- Hf1 Mo1 O4 (No. 12), temperature: 600: r²SCAN τ_4ph⁻¹/τ_tot⁻¹ for heat-carrying modes (r2SCAN-BTE, T = 600 K) 9.0 %, MFP below which phonons contribute 50% of κ_lat at 600 K (r²SCAN, BTE) 12.0 nm